Computed values

Q: What does r2SCAN give for monoclinic Mg3IrSi3 [C2/m]?
A: The resistivity times mean free path along worst axis is 34.1 ×10⁻¹⁶ Ω m².

Task: estimate the r2SCAN result for orthorhombic Mg5Sn6 [Immm].
Answer: resistivity times mean free path along worst axis 11.3 ×10⁻¹⁶ Ω m²

Q: What does r2SCAN give for orthorhombic LaAg2Al [Pnma]?
A: The resistivity times mean free path along worst axis is 31.7 ×10⁻¹⁶ Ω m².

Q: What does r2SCAN give for tetragonal Pd6CuGa2 [P4_2/mnm]?
A: The resistivity times mean free path along worst axis is 12.4 ×10⁻¹⁶ Ω m².

Q: What does r2SCAN give for Pt5B [P21/c]?
A: The resistivity times mean free path along worst axis is 10.7 ×10⁻¹⁶ Ω m².

Q: What does r2SCAN give for tetragonal Sc2Ti2BiSb [I4mm]?
A: The resistivity times mean free path along worst axis is 42.6 ×10⁻¹⁶ Ω m².

Task: estimate the r2SCAN result for rhombohedral HfTiCSe [R3m].
Answer: resistivity times mean free path along worst axis 73.9 ×10⁻¹⁶ Ω m²

Q: What does r2SCAN give for rhombohedral MgGa12Al7 [R-3]?
A: The resistivity times mean free path along worst axis is 12.2 ×10⁻¹⁶ Ω m².

Q: What does r2SCAN give for tetragonal Y4Mg3Co [P4/mmm]?
A: The resistivity times mean free path along worst axis is 33.2 ×10⁻¹⁶ Ω m² and the spin polarisation of current is 34 %.

Task: estimate the r2SCAN result for monoclinic Y2Pd2Sn [C2/c].
Answer: resistivity times mean free path along worst axis 49.0 ×10⁻¹⁶ Ω m²

Task: estimate the r2SCAN result for trigonal TaMoCo4 [P-3m1].
Answer: resistivity times mean free path along worst axis 16.4 ×10⁻¹⁶ Ω m² and spin polarisation of current 28 %

Q: What does r2SCAN give for hexagonal Ir2HfSn [P6_3/mmc]?
A: The resistivity times mean free path along worst axis is 17.4 ×10⁻¹⁶ Ω m².

Q: What does r2SCAN give for tetragonal MnFe2CuN [P4/mmm]?
A: The resistivity times mean free path along worst axis is 22.0 ×10⁻¹⁶ Ω m² and the spin polarisation of current is 43 %.

Task: estimate the r2SCAN result for monoclinic LaRhSn3 [P2/m].
Answer: resistivity times mean free path along worst axis 34.6 ×10⁻¹⁶ Ω m²

Task: estimate the r2SCAN+rVV10 result for Y8P3Te3S [R-3m].
Answer: resistivity times mean free path along worst axis 76.2 ×10⁻¹⁶ Ω m²

Task: estimate the r2SCAN result for ZrCo4Ga3 [R-3m].
Answer: resistivity times mean free path along worst axis 45.5 ×10⁻¹⁶ Ω m²

Task: estimate the r2SCAN result for hexagonal MnNiGe [P-62m].
Answer: resistivity times mean free path along worst axis 17.5 ×10⁻¹⁶ Ω m² and spin polarisation of current 26 %

Task: estimate the r2SCAN result for Y6BiAs2S3 [C2/m].
Answer: resistivity times mean free path along worst axis 31.8 ×10⁻¹⁶ Ω m²

Task: estimate the r2SCAN result for tetragonal LaCeOs2P2O2 [P4mm].
Answer: resistivity times mean free path along worst axis 591 ×10⁻¹⁶ Ω m²

Task: estimate the r2SCAN result for tetragonal CaNb2Ga4 [I4/mmm].
Answer: resistivity times mean free path along worst axis 18.1 ×10⁻¹⁶ Ω m²

Q: What does r2SCAN give for tetragonal Zr3Mo [P4/mmm]?
A: The resistivity times mean free path along worst axis is 12.2 ×10⁻¹⁶ Ω m².

Q: What does r2SCAN+rVV10 give for La5Sn2NTe [P4/mmm]?
A: The resistivity times mean free path along worst axis is 48.0 ×10⁻¹⁶ Ω m² and the spin polarisation of current is -2 %.

Q: What does r2SCAN give for orthorhombic SrPdZn2In [Imm2]?
A: The resistivity times mean free path along worst axis is 22.4 ×10⁻¹⁶ Ω m².

Q: What does r2SCAN give for orthorhombic BaAg7Zn5 [Imm2]?
A: The resistivity times mean free path along worst axis is 15.5 ×10⁻¹⁶ Ω m².